According to r²SCAN, for the best-conducting or the mean polarisation, monoclinic Sr₂Ir₃Ga₉ in C2/c (remark: above a zero of ε1 at 1.89 eV that is too damped to count) has a first plasmon energy Ep (best-conducting or mean polarisation) of 14.93 eV. At the r²SCAN+rVV10, for the best-conducting or the mean polarisation level, Ti3Mo13 in Amm2 (remark: above a zero of ε1 at 2.96 eV that is too damped to count) shows a first plasmon energy Ep (best-conducting or mean polarisation) of 11.16 eV.